First-principles data

compound	space group	functional	result
gamma-iron(III) oxyhydroxide	Cmc2₁, no. 36	r²SCAN+U+rVV10	unit cell volume (Z = 4) 147.4 Å³
FeIr₄In₃	P4/mmm, no. 123	r²SCAN-L	unit cell volume 130.2 Å³; number of atoms in the cell 8; volume per atom 16.28 Å³